DFT results

r²SCAN gives CaCu<sub>2</sub>In<sub>3</sub> (P6/mmm, no. 191) a unit cell volume (6 atoms) of 126.9 Å³ and a volume per atom of 21.15 Å³.
PBEsol gives RbAgCaH<sub>4</sub> (I4mm, no. 107) a unit cell volume (14 atoms) of 249.1 Å³ and a volume per atom of 17.79 Å³.
r²SCAN gives La2ZnTiO6 (I4/m) a unit cell volume of 244.4 Å³ and a number of atoms in the cell of 20.
MS-PBEl gives Pd<sub>2</sub>AlGa (P4/mmm, no. 123) a unit cell volume of 56.96 Å³ and a number of formula units Z of 1.
PBEsol predicts that Hf<sub>4</sub>MgC<sub>2</sub>As (P-6m2, no. 187) has a unit cell volume of 133.6 Å³, a number of atoms in the cell of 8 and a volume per atom of 16.69 Å³.
MACE-MPA-0 (machine-learned potential) predicts that TaVN (P4/nmm, no. 129) has a unit cell volume of 70.21 Å³ and a number of formula units Z of 2.
r²SCAN predicts that FeNiSi (Pnma, no. 62) has a unit cell volume (Z = 4) of 136.7 Å³.
SevenNet-l3i5 (machine-learned potential) predicts that HfZrGe4Si2O16 (C2/m) has a unit cell volume of 481.7 Å³ and a number of formula units Z of 2.